r2SCAN+rVV10 predicts that AmBr₂ in Pnma, #62 has an energy above hull of 15 meV/atom, a cohesive energy of 3.93 eV/atom, a density of 6.88 g/cm³ and a formation energy with spin-orbit coupling of -1.987 eV/atom. Experimentally, AmBr2 (SrBr2 type, P4/n) has a density of 7 g/cm³. r2SCAN+U+rVV10 gives FeCsI₃ in C2/c, #15 a net moment of 0.00 μB/atom.